DFT results

## YZnPS [R-3m, rhombohedral]
HSE06+D3(BJ) results
compression modulus: 54 GPa

## lead hexachloroplatinate [R-3m, rhombohedral]
r2SCAN+rVV10 results
conduction-band density-of-states effective mass: 1.4 m₀
conduction band effective density of states N_c at 300 K: 4.2e+19 cm⁻³
energy separation to the next conduction band: 0.00 eV
hole effective mass m_h*: 3.1 m₀
m*_DOS,h: 10 m₀
effective density of states in the valence band at 300 K: 8.5e+20 cm⁻³

## C13H22O2 [Cc, monoclinic]
r2SCAN+rVV10 results
V/N: 7.8 Å^3/atom

## La2CoGa10 [I4/mmm, tetragonal]
r2SCAN meta-GGA results
mean net atomic charge of La from Bader analysis: 1.43 e
mean net atomic charge of Co from Bader analysis: -0.54 e
mean net atomic charge of Ga from Bader analysis: -0.23 e

## RuRh2Pt3 [P21/m, monoclinic]
r2SCAN meta-GGA results
heat of formation: -0.01 eV atom⁻¹

## HfTa4Nb3 [P4/mmm]
r2SCAN meta-GGA results
Ta–Nb nearest-neighbor distance: 2.84 Å
Hf–Ta nearest-neighbor distance: 2.93 Å

## V2Sn [I4/mmm, tetragonal]
PET-OMat-S (machine-learned potential) results
V/N: 16.0 Å^3/atom

## Li6Mg3Zn [P21/m]
r2SCAN meta-GGA results
absorptive part of the interband relative permittivity at 3 eV: 3.5
absorptive part of the interband relative permittivity at 5 eV: 1.2

## amorphous Ti0.6Si0.4O2 on InGaAs2
dielectric-dependent PBE0 results
remark: a learned potential made the glass; this method failed its lab check
theoretical gate dielectric bandgap: 6.119 eV

## YBiO3 [R3c], (11-23) surface
r2SCAN meta-GGA results
remark: perhaps lowered by a distortion
surface formation energy: 0.94 J m-2

## LaIr5Si2 [Immm, orthorhombic]
r2SCAN meta-GGA results
Fermi-level density of states g(E_F) in the presence of SOC: 0.67 per eV per atom
cohesive energy E_c including the spin-orbit interaction: 6.36 eV atom⁻¹

## cubic LaRh2(110) on tetragonal AgInTe2(110)
r2SCAN+rVV10 results
shortest distance across the interface: 2.61 Å
interface dipole potential: -0.76 eV

## Zr6WTe2 [P-62m]
r2SCAN meta-GGA results
net magnetization: 0.14 μB/atom

## La2MgPt3Al4 [P-4m2, tetragonal]
r2SCAN meta-GGA results
compression modulus: 105 GPa

## AlP3 [R-3m, rhombohedral]
r2SCAN meta-GGA results
nearest-neighbour P–P distance: 2.20 Å
Al–P nearest-neighbor distance: 2.49 Å

## SiH3Br [Cmc21], at 4 GPa
HSE06+D3 results
theoretical lowest direct band-gap energy E_dir: 5.799 eV